Calculations on CaScMg2Pd4 (R-3m) with r2SCAN yield a mean Bader basin volume (Ca) of 12.4 Å³, a mean Bader basin volume (Sc) of 10.4 Å³, a mean Bader basin volume (Mg) of 6.3 Å³ and a mean Bader basin volume (Pd) of 26.9 Å³.
With r²SCAN+rVV10, we obtain for tetragonal AgCuIn2Te4 (I-42m, No. 121) a mean Bader basin volume (Ag) of 25.2 Å³, a mean Bader basin volume (Cu) of 17.1 Å³, a mean Bader basin volume (In) of 24.8 Å³ and a mean Bader basin volume (Te) of 40.1 Å³.
With r2SCAN, we obtain for orthorhombic ZrAuZnSn (Pmmm, No. 47) a mean Bader basin volume (Zr) of 14.9 Å³, a mean Bader basin volume (Au) of 23.6 Å³, a mean Bader basin volume (Zn) of 15.5 Å³ and a mean Bader basin volume (Sn) of 21.8 Å³.
With r2SCAN, we obtain for La2Pd3CuAs4 (P-4m2) a mean Bader basin volume (La) of 21.8 Å³, a mean Bader basin volume (Pd) of 18.8 Å³, a mean Bader basin volume (Cu) of 14.4 Å³ and a mean Bader basin volume (As) of 20.1 Å³.
Calculations on cubic Ti3Rh (Pm-3n, No. 223) with r2SCAN yield a mean Bader basin volume (Ti) of 12.4 Å³ and a mean Bader basin volume (Rh) of 25.8 Å³.
Calculations on triclinic C32H32N6O2 (P-1, No. 2) with r²SCAN+rVV10 yield a mean Bader basin volume (C) of 10.0 Å³, a mean Bader basin volume (H) of 6.6 Å³, a mean Bader basin volume (O) of 16.4 Å³ and a mean Bader basin volume (N) of 13.8 Å³.
With r2SCAN, we obtain for orthorhombic NbRhPt (Cmcm, No. 63) a mean Bader basin volume (Nb) of 12.4 Å³, a mean Bader basin volume (Rh) of 15.4 Å³ and a mean Bader basin volume (Pt) of 18.7 Å³.
With r2SCAN, we obtain for LaAgGa2Al4 (P4/mmm) a mean Bader basin volume (La) of 23.3 Å³, a mean Bader basin volume (Ag) of 31.1 Å³, a mean Bader basin volume (Ga) of 26.9 Å³ and a mean Bader basin volume (Al) of 12.2 Å³.